Compound  Space group  Theory  Remark  Result
Fe2Ge2Th  I4/mmm, no. 139  r²SCAN  -  total spin moment per formula unit 0.00 μB
B3Fe10Zr  Fm-3m, no. 225  r²SCAN  -  total spin moment 23.22 μB per formula unit
Ti3W2NiCu3  I4mm  r²SCAN  the magnetic order is undecided  total magnetic moment 0.57 μB per formula unit
Pd7RhSb16Sm8  I-4m2, no. 119  PBEsol  4f moments left out  net moment per formula unit 0.00 μB
Te2V  P6_3mc, no. 186  r2SCAN+rVV10  another spin order may be lower  net magnetic moment 1.34 μB/formula unit
BaFe3As3  P21/m  r²SCAN  -  magnetic moment per formula unit 7.72 μB
HgIn2S4  I-4, no. 82  r2SCAN+rVV10  -  net magnetic moment 0.00 μB per formula unit
La6Ni10Br  Cmmm  r²SCAN  -  total spin moment 0.00 μB/formula unit
Ni3ZnTa2O9  P3c1  r²SCAN  -  net magnetic moment 0.00 μB/formula unit
Be4PoTe3  P-43m, no. 215  HSE06+D3  -  total magnetic moment 0.00 μB per formula unit
RuSi3W2  P3, no. 143  r²SCAN  -  total spin moment per formula unit 0.00 μB
O5Sb2Si  P2_1, no. 4  r²SCAN  -  net moment per formula unit 0.00 μB
Ca2Co3Pb  R-3m, no. 166  BEEF-vdW  another spin order may be lower  magnetic moment per formula unit 3.32 μB
KUTaO6  F-43m  r²SCAN  -  total spin moment per formula unit 0.00 μB
AuCr2V3  P4/mmm, no. 123  r²SCAN  -  net magnetic moment 1.59 μB/formula unit
Bi2MnSe4  C2/m, no. 12  HSE06  other calculations of this phase find no net moment  total magnetic moment 5.00 μB/formula unit
CaMgMn2O4  Pmn2_1, no. 31  r²SCAN  -  magnetic moment 0.00 μB/formula unit
CuRh  Pm-3m, no. 221  HSE06  another spin order may be lower  magnetic moment 1.24 μB per formula unit
GaLaPt  I4_1md, no. 109  r²SCAN  -  total magnetic moment per formula unit 0.00 μB
Rh4Co5  I4/mmm  PBEsol  -  net magnetic moment 9.08 μB per formula unit
Au9Co2Mn  P4/mmm, no. 123  PBEsol+SOC  another spin order may be lower  magnetic moment per formula unit 7.68 μB
high-temperature clinopyroxene CrLiO6Si2  -  r2SCAN+U  the magnetic order is undecided  net magnetic moment 0.00 μB/formula unit
Ac2Mo3Si4  P21/c  r²SCAN  -  net magnetic moment 0.00 μB per formula unit
Y2MnFeO6  P-6m2  PBE  not the ground state  total magnetic moment 8.24 μB per formula unit